First-principles data

IrIn6 in P4/mmm (-3% biaxial strain in the (110) plane) was studied in PET-MAD-S 1.6 (machine-learned potential) (remark: without LO-TO splitting), where its highest optical phonon frequency at Γ equals 178 1/cm.
Ti$_5$Rh$_6$Al in No. 71 was studied in r²SCAN, where its Ti 3d orbital occupancy per atom equals 2.7, its centroid of the occupied Ti 3d PDOS (E$_F$ = 0) equals -2.46 eV, its Rh 4d orbital occupancy per atom equals 8.3, its centroid of the occupied Rh 4d PDOS (E$_F$ = 0) equals -3.29 eV, its Al 3p orbital occupancy per atom equals 2.3 and its centroid of the occupied Al 3p PDOS (E$_F$ = 0) equals -3.79 eV.
La$_8$P$_3$OS$_4$ in No. 166 was studied in r2SCAN+rVV10, where its imaginary part of the interband dielectric function at 3 eV equals 4.9 and its imaginary part of the interband dielectric function at 5 eV equals 6.3.
Within r2SCAN+rVV10, K$_2$BiInBr$_6$ in No. 146 is found to have an ab-plane hole mass of 0.35 m₀ and a c-axis hole mass m$_h$,c of 0.40 m₀.
InTiN$_2$ in No. 33 was studied in r²SCAN, where its cell volume per atom equals 14.2 Å^3/atom.
Within PBEsol+DMFT, Ir$_3$RuO$_8$ in No. 71 (uniaxial strain ε = +2% along [100]) is found to have a max. long-lived d moment (PM state) of 0.307 Bohr magnetons, a max. d-shell μ$_{inst}$ of 1.435 Bohr magnetons and a quasi-particle mass in units of the bare band mass of 1.126.
Co substituting for Pd (site 2 of 4) in Pd9AgSn2 in P4/mmm (1 in 18) was studied in HSE, where its D(E) averaged from about 0.4 eV below to about 0.4 eV above E$_F$ equals 0.441 states/eV per atom, its DOS spin polarization near E$_F$ equals -1.80 %, its net μ$_{spin}$ per cell equals 2.069 Bohr magnetons and its maximum spin magnetic moment on a single atom equals 2.038 Bohr magnetons.
Within r2SCAN+rVV10, monoclinic potassium hexabromotellurate(IV) is found to have a root-mean-square displacement of K along one axis at 298 K of 0.219 angstrom, a root-mean-square displacement of Te along one axis at 298 K of 0.156 angstrom and a root-mean-square displacement of Br along one axis at 298 K of 0.193 angstrom.